DFT results

At the the study of a defect in DD-RSH-CAM (with r2SCAN+rVV10's lattice and size correction) level, a H interstitial in CuHgBeAlTe4 [I-4] shows a donor level below the CBM (DD-RSH-CAM) of 1.50 eV, an E_A − E_VBM of the defect (DD-RSH-CAM) of 0.57 eV, a deepest defect level from the nearest band edge (DD-RSH-CAM) of 0.57 eV and a DD-RSH-CAM formation energy of H_i⁺ at the VBM referenced to H2 gas of 1.38 eV.
At the the study of a defect in DD-RSH-CAM (with r2SCAN+rVV10's lattice and size correction) level, a Cd interstitial in cinnabar HgTe shows a donor level below the CBM (DD-RSH-CAM) of 0.03 eV and a deepest defect level from the nearest band edge (DD-RSH-CAM) of 0.03 eV.
According to the study of a defect in DD-RSH-CAM (with r2SCAN's lattice and size correction), a Pb interstitial in GeSi3 [P-4m2] has a donor level below the CBM (DD-RSH-CAM) of 0.26 eV and a deepest defect level from the nearest band edge (DD-RSH-CAM) of 0.26 eV.
According to the study of a defect in DD-RSH-CAM (on r2SCAN+rVV10's structures), the Cl vacancy in CaCd5As2Cl6 [P-3m1] has a donor level below the CBM (DD-RSH-CAM) of 0.93 eV, an E_A − E_VBM of the defect (DD-RSH-CAM) of 2.75 eV and an energy distance from the anion vacancy's deepest charge transition level to the closer band edge with the DD-RSH-CAM hybrid functional of 0.93 eV.